thallium cobaltinitrite in Fm-3, No. 202 by r²SCAN+U → square root of the per-axis mean-square displacement (MSD) of Tl at 298 K 0.195 Å, square root of the per-axis mean-square displacement (MSD) of Co at 298 K 0.108 Å, square root of the per-axis mean-square displacement (MSD) of N at 298 K 0.132 Å, square root of the per-axis mean-square displacement (MSD) of O at 298 K 0.172 Å